Simulation summary

PET-MAD-S 1.6 (machine-learned potential) run on Sc3InGa2N6 in #5 finished: unit cell volume = 261.6 Å³, number of atoms in the cell = 24
DFT-PBE run on gadolinium dihydride in #225 finished: unit cell volume (12 atoms) = 148.8 Å³
PET-MAD-S 1.6+D3(BJ) (machine-learned potential) run on InGa3Se4Te2 in Cm finished: unit cell volume = 559.4 Å³, number of formula units Z = 2
DFT (LDA) run on niobium arsenide in #109 finished: conventional cell volume = 135.2 Å³, number of formula units Z = 4
WC run on chalcopyrite copper gallium diselenide finished: conventional cell volume (16 atoms) = 347.7 Å³, volume per atom = 21.73 Å³
DFT (r2SCAN) run on Rh3Sn in P63/mmc finished: conventional cell volume (8 atoms) = 120.9 Å³
DFT-PBE run on lithium nitrate in #167 finished: unit cell volume (hexagonal axes, 30 atoms) = 302.1 Å³
MS-B86bl run on CaTiO3 in R-3 finished: unit-cell volume (hexagonal axes, 30 atoms) = 376.1 Å³, volume per atom = 12.54 Å³
r2SCAN+rVV10 run on Ta3Te2 in #139 finished: cell volume = 223.4 Å³, number of formula units Z = 2, volume per atom = 22.34 Å³
DFT (r2SCAN) run on Si2Te5 in #12 finished: cell volume V (14 atoms) = 463.7 Å³, volume per atom = 33.12 Å³
PBE0 run on Li2CaO2 in #164 finished: unit cell volume = 52.05 Å³, number of formula units Z = 1, volume per atom = 10.41 Å³
DFT (r2SCAN) run on CrIrO4 in #65 finished: cell volume = 121.6 Å³, number of formula units Z = 2, volume per atom = 10.13 Å³